First-principles data

PET-OMat-S (machine-learned potential) gives tetragonal Al3Co2Ni [No. 139] a unit cell volume (Z = 4) of 282.5 Å³ and a volume per atom of 11.77 Å³. DFT-r2SCAN predicts that trigonal Mg2SrP2 [No. 164] has a unit cell volume (5 atoms) of 115.9 Å³ and a volume per atom of 23.17 Å³.